With r2SCAN meta-GGA, we obtain for cubic Cd₃CaS₄ (space group Pm3̄m, #221) a density of 5.00 g cm⁻³, a decomposition energy ΔEd (compound minus competing phases) of 80 meV atom⁻¹ and an atomization energy per atom of 3.28 eV atom⁻¹.
Calculations on tetragonal In₄HgMgSe₈ (space group P4̄, #81) with r²SCAN+rVV10 yield a density of 5.50 g cm⁻³, a decomposition energy ΔEd (compound minus competing phases) of 6 meV atom⁻¹ and an atomization energy per atom of 3.22 eV atom⁻¹.
Calculations on orthorhombic Cd₂Pd₅Th (space group Pbam, #55) with r2SCAN meta-GGA yield a density of 11.30 g cm⁻³, a decomposition energy ΔEd (compound minus competing phases) of 158 meV atom⁻¹, an atomization energy per atom of 4.12 eV atom⁻¹ and a Fermi-level density of states of 0.36 per eV per atom.
Calculations on rhombohedral Ga₂MgSe₄ (space group R3̄m, #166) with r²SCAN+rVV10 yield a density of 4.74 g cm⁻³, a decomposition energy ΔEd (compound minus competing phases) of 11 meV atom⁻¹ and an atomization energy per atom of 3.58 eV atom⁻¹.
With r2SCAN meta-GGA, we obtain for a-W₀.₆₄Y₀.₃₆ (remark: a learned potential made the glass; the alloy has partly unmixed) a density of 11.4 g cm⁻³.
With r2SCAN meta-GGA, we obtain for hcp Co a density of 9.225 g cm⁻³, a mean nearest-neighbour (NN) spacing of 2.464 Å, a lattice parameter along the a axis of 2.469 Å, a lattice parameter c of 4.020 Å and a d_min(Co–any atom) of 2.464 Å. As measured, it has a density of 8.9 g/cm³ (α, hcp, 293 K) and a = 2.51 Å (hcp, 298 K).
With r2SCAN meta-GGA, we obtain for tetragonal Tb₂SbO₂ (space group I4/mmm, #139) a density of 7.92 g cm⁻³, a decomposition energy ΔEd (compound minus competing phases) of -42 meV atom⁻¹ and a Fermi-level density of states of 0.13 per eV per atom.
Calculations on hexagonal TlLa₂RbSe₄ (space group P6̄m2, #187) with HSE06 hybrid DFT yield a density of 5.504 g cm⁻³, a mean nearest-neighbour (NN) spacing of 3.129 Å, a lattice parameter along the a axis of 4.423 Å, a lattice parameter c of 15.73 Å and a mean bond length between the La site and its 6 nearest neighbours of 3.024 Å.
With r²SCAN+rVV10, we obtain for melt-quenched amorphous Si₀.₇₉Y₀.₂₁O₁.₈₉₅ (remark: a learned potential made the glass) a density of 2.880 g cm⁻³, an E-modulus of 70.061 GPa, a mean cation coordination number of 4.440, an average bond length of 1.823 Å and a per-atom formation energy of -3.142 eV atom⁻¹.
With r²SCAN+rVV10, we obtain for tetragonal CaBaTe₄ (space group P4/nbm, #125) a density of 5.50 g cm⁻³, a decomposition energy ΔEd (compound minus competing phases) of 34 meV atom⁻¹ and an atomization energy per atom of 3.74 eV atom⁻¹.
Calculations on melt-quenched amorphous As–Te (10 at.% As and 90 at.% Te) with r²SCAN+rVV10 yield a density of 5.656 g cm⁻³, an E-modulus of 18.978 GPa, a mean coordination number ⟨r⟩ of 2.316 and a per-atom formation energy of 0.127 eV atom⁻¹.
Calculations on monoclinic SbPSe₄ (space group C2/m, #12) with r²SCAN+rVV10 yield a density of 4.66 g cm⁻³ and an atomization energy per atom of 2.99 eV atom⁻¹.